compound; space group; case; functional; remark; ΔE_f [eV]
SrAuO2; C2/m; neutral Sr vacancy, 24-atom cell, from the pure elements; LDA; doubtful: it includes the strain energy of another functional's geometry; 7.8
Pr3Al3V2O12; #230; neutral Al vacancy, aluminum-rich environment; r2SCAN; -; 4.6
Cu2GaS3; #9; neutral Cu vacancy, copper-rich environment; r2SCAN; -; 1.6
CsCl-type CoSi; Pm-3m; neutral Si vacancy, Si-rich; r2SCAN; -; -1.1
TiRh2Sn; I4/mmm; neutral Sn-on-Ti antisite, 32-atom cell, from the pure elements; PBEsol; -; 2.2
Cu(NO3)2; #31; neutral O vacancy, 2a site (0, 0.67, 0.6), O-rich conditions; r2SCAN; -; 0.9
Cd3Zn5S5Se3; #8; neutral Zn vacancy (site 4 of 5), 32-site supercell, all Δμ = 0 relative to the elemental phases; HSE06; doubtful: it includes the strain energy of another functional's geometry; 5.0
Ga4AlAs4Sb; #160; neutral As vacancy (site 2 of 4), 30-site supercell, all Δμ = 0 relative to the elemental phases; PBEsol; -; 3.8
Mn4Al11; #2; neutral Al vacancy, 2i, frac. coords. 0.07 0.84 0.32, μ_Al at the Al-rich limit; r2SCAN; -; 1.1
K2Mn2C12O12·2H2O; P21/c; neutral H vacancy, site 4e at 0.42 0.25 0.52, H-rich; r²SCAN+rVV10; -; 1.0
Mg2Sc3Ni3; P63/mcm; neutral Mg vacancy, 32-atom cell, from the pure elements; PET-OMat-S (machine-learned potential); -; 1.4
Bi12SnO20; I23; neutral O vacancy, O-rich; r2SCAN; -; 2.6
LiMg2Tl; Fm-3m; neutral Mg vacancy, Mg-rich; r2SCAN; -; -0.5
Co3CdN; #221; neutral N vacancy, nitrogen-rich environment; r2SCAN; -; 1.6
Ga7PAs2Sb4; #44; neutral antisite P on the As sublattice (site 1 of 2), 28-site supercell, all Δμ = 0 relative to the elemental phases; r2SCAN; -; 0.0
HfZr4N4; #87; neutral Zr vacancy, zirconium-rich environment; r2SCAN; -; 3.5